{"formula": "orthorhombic ScZr₂", "sg": "Cmcm", "case": "spin-orbit: if heavy", "xc": "anisotropic Eliashberg theory in r²SCAN", "anisotropic Eliashberg Tc with the r2SCAN functional (incl. SOC correction, if any) [K]": 6.9}
{"formula": "monoclinic YBiO₄", "sg": "P2/c", "xc": "G0W0 with spin-orbit coupling", "theoretical band gap [eV]": 2.29}